First-principles data

At the r²SCAN+rVV10 level, monoclinic Eu3Al2As4 [C2/c] shows a plasma energy ħω_p of 0.24 eV, a √⟨v_F²⟩ of 1.46 ×10⁵ m/s, a minimum plasma frequency of 0.18 eV, a plasma frequency along the direction where it is highest of 0.28 eV and a charge-current spin polarization P_j of 100 %.

At the DFT (r2SCAN) level, Zn8Al [I4/mmm] shows a plasma energy ħω_p of 9.15 eV, a √⟨v_F²⟩ of 14.3 ×10⁵ m/s, a ρ_0 × λ of 8.90 ×10⁻¹⁶ Ω m², a minimum plasma frequency of 6.83 eV, a plasma frequency along the direction where it is highest of 10.11 eV and a ρ_0λ along the best axis of 7.60 ×10⁻¹⁶ Ω m².

According to DFT (r2SCAN), tetragonal TiNbPd14 [P4/mmm] has a plasma energy ħω_p of 4.02 eV, a √⟨v_F²⟩ of 3.09 ×10⁵ m/s, a ρ_0 × λ of 12.0 ×10⁻¹⁶ Ω m², a minimum plasma frequency of 3.31 eV, a plasma frequency along the direction where it is highest of 4.33 eV and a ρ_0λ along the best axis of 11.0 ×10⁻¹⁶ Ω m².

At the DFT (r2SCAN) level, monoclinic Y2Mg3Pd2 [C2/m] shows a plasma energy ħω_p of 4.04 eV, a √⟨v_F²⟩ of 5.36 ×10⁵ m/s, a ρ_0 × λ of 17.1 ×10⁻¹⁶ Ω m², a minimum plasma frequency of 3.31 eV, a plasma frequency along the direction where it is highest of 4.56 eV and a ρ_0λ along the best axis of 13.7 ×10⁻¹⁶ Ω m².

According to DFT (r2SCAN), monoclinic Y2Cu2P3 [C2/m] has a plasma energy ħω_p of 0.80 eV, a √⟨v_F²⟩ of 3.09 ×10⁵ m/s, a ρ_0 × λ of 253 ×10⁻¹⁶ Ω m², a minimum plasma frequency of 0.65 eV, a plasma frequency along the direction where it is highest of 1.00 eV and a ρ_0λ along the best axis of 172 ×10⁻¹⁶ Ω m².

According to DFT (r2SCAN), BaMg3Sn2 [C2/m] has a plasma energy ħω_p of 1.95 eV, a √⟨v_F²⟩ of 4.32 ×10⁵ m/s, a ρ_0 × λ of 61.3 ×10⁻¹⁶ Ω m², a minimum plasma frequency of 1.60 eV, a plasma frequency along the direction where it is highest of 2.47 eV and a ρ_0λ along the best axis of 44.2 ×10⁻¹⁶ Ω m².

At the DFT (r2SCAN) level, orthorhombic Zr2PtGa3 [Fmmm] shows a plasma energy ħω_p of 2.70 eV, a √⟨v_F²⟩ of 3.58 ×10⁵ m/s, a ρ_0 × λ of 27.0 ×10⁻¹⁶ Ω m², a minimum plasma frequency of 2.33 eV, a plasma frequency along the direction where it is highest of 3.01 eV and a ρ_0λ along the best axis of 22.3 ×10⁻¹⁶ Ω m².

At the DFT (r2SCAN) level, orthorhombic W2Rh3B5 [Imm2] shows a plasma energy ħω_p of 3.97 eV, a √⟨v_F²⟩ of 4.29 ×10⁵ m/s, a ρ_0 × λ of 14.3 ×10⁻¹⁶ Ω m², a minimum plasma frequency of 3.57 eV, a plasma frequency along the direction where it is highest of 4.30 eV and a ρ_0λ along the best axis of 11.2 ×10⁻¹⁶ Ω m².